HSE06 with spin–orbit coupling gives an InGaP (In content 50%)/Ge heterostructure grown on GaAs(110) (remark: this method failed a lab check: barrier for electrons) a conduction band discontinuity ΔEc (positive if higher in Ge) of -0.235 eV.
HSE06+D3(BJ) gives Mo3S2Se2Te2 [P3m1] (remark: doubtful: it includes the strain energy of another functional's geometry) a formation energy per atom of -0.6 eV atom⁻¹.